| Crystal | Symmetry | Functional | Remark | Result |
|---|---|---|---|---|
| In4Te3 | Pnnm | HSE06 + SOC | - | undoped Seebeck coefficient (a, 300 K) -471 μV/K; undoped Seebeck coefficient (a, 600 K) -315 μV/K; undoped Seebeck coefficient (a, 900 K) -296 μV/K; undoped Seebeck coefficient (b, 300 K) 269 μV/K; undoped Seebeck coefficient (b, 600 K) 98 μV/K |
| MoN/O-terminated diamond(111) Schottky junction | - | r2SCAN with HSE06 band edges | this method failed its lab check | electron barrier 3.09 eV; hole barrier 2.20 eV |